When PtFe₃ [P2/m] is calculated with GGA-PBE, the conventional cell volume is 52.29 Å³ and the number of formula units Z is 1.
When MnPt₅Ga₄ [P4/mmm] is calculated with BEEF-vdW, the conventional cell volume (10 atoms) is 155.5 Å³.
When In4SnTe3 [I4/mcm] is calculated with r2SCAN+rVV10, the conventional cell volume (Z = 4) is 954.9 Å³ and the volume per atom is 29.84 Å³.
When Ca2Mn(PO4)2·2H2O [P-1] is calculated with r2SCAN+U, the conventional cell volume (19 atoms) is 192.7 Å³.